## Zr2Be17 (R-3m, #166)
DFT-r2SCAN results
bulk modulus: 130 GPa

## Ni15Si24Bi (P3m1)
DFT-r2SCAN results
bulk modulus: 156 GPa

## Nb5Pd4Au (P4/mmm)
DFT-r2SCAN results
bulk modulus: 202 GPa

## Ti2ZnAl (P4/mmm, #123)
SevenNet-0 (machine-learned potential) results
bulk modulus: 129 GPa

## BaAg3Ga (I4mm, #107)
DFT-PBEsol results
bulk modulus: 60 GPa

## Sr5Mg4 (C2/m, #12)
DFT-r2SCAN results
bulk modulus: 16 GPa

## Ca2CN2BrI (Cm)
PET-MAD-S 1.6 (machine-learned potential) results
bulk modulus: 19 GPa

## Co2CuGe2 (Pmma, #51)
DFT-r2SCAN results
bulk modulus: 175 GPa

## ScSbS3 (R-3m, #166)
r2SCAN+D4 results
bulk modulus: 35 GPa

## MnIn2SeS3 (P1, #1)
r2SCAN+rVV10 results
bulk modulus: 35 GPa

## GaSn4Sb (P63mc, #186)
r2SCAN+rVV10 results
bulk modulus: 47 GPa

## LuFe2 (P63/mmc, #194)
DFT-r2SCAN results
bulk modulus: 97 GPa

## GeSbSe (Pnna, #52)
r2SCAN+rVV10 results
bulk modulus: 24 GPa

## Fe7Ni2 (P-3m1, #164)
DFT-r2SCAN results
bulk modulus: 186 GPa

## Pb4At7I (Cm, #8)
rVV10 results
bulk modulus: 17 GPa

## YCu4In (F-43m, #216)
DFT-r2SCAN results
bulk modulus: 112 GPa